Computed values

r2SCAN gives intermetallic Er3Pt (Pnma) a total density of states (TDOS) at EF of 0.92 per eV per atom, an unenhanced Sommerfeld coefficient γ of 8.68 mJ/(mol K²), a density of 10.97 g cm⁻³, a non-4f contribution to the total magnetic moment of 0.42 μB per formula unit and a formation enthalpy with spin-orbit coupling of -0.808 eV per atom.